First-principles data

formula, symmetry, case, method, result
Zn₄Au₂Pt, "Cmmm, no. 65", -, r²SCAN, interband part of Im ε(ω) at a photon energy of 3 eV 7.6; interband part of Im ε(ω) at a photon energy of 5 eV 5.1
AcIn₂NaBr₆, "R3, no. 146", -, HSE06, calculated smallest direct gap 4.21 eV; calculated energy gap including spin-orbit interaction 4.11 eV; calculated smallest direct gap including spin–orbit coupling (SOC) 4.17 eV
BeSnP2, I-42d, -, r2SCAN with HSE06 band edges, p-type doping limit above the VBM -0.10 eV; E_C − E_F at the n-type dopability limit -0.05 eV
Cs₂SiAs₂(130), "Ibam, no. 72", "terminated by Cs over As and CsAs, from the bulk band edges", r2SCAN+rVV10, surface IP 1.9 eV
Zn₄Nb, "Imma, no. 74", -, r²SCAN, Zn–Zn nearest-neighbor distance 2.44 Å; nearest-neighbour Nb–Zn distance 2.76 Å
HfGe₂TiO₈, "Cmmm, no. 65", -, r²SCAN, "density ρ 6.640 g/cc; ⟨d_NN⟩ 1.922 Å; lattice parameter a 6.433 Å; cell parameter along the b axis 6.534 Å; length of lattice vector c 5.944 Å; ⟨d_NN⟩ (Ge site, 6-fold coordination) 1.916 Å"
Y₀.₇₅Sc₁.₂₅O₃, "Ia3̄, no. 206", statistically disordered mixed crystal, r²SCAN, mean nearest-neighbour Y–O distance 2.25 Å; mean nearest-neighbour Sc–O distance 2.14 Å
Al₂Cu₉Ca₃, "Immm, no. 71", -, r²SCAN, interband part of Im ε(ω) at a photon energy of 3 eV 6.2; interband part of Im ε(ω) at a photon energy of 5 eV 5.2